First-principles data

Crystal; Space group; Method; Unit-cell volume (Z = 2) [Å³]; Volume per atom [Å³]
NaAgZn4Sc2O8; P63/mmc; r2SCAN; 392.3; 12.26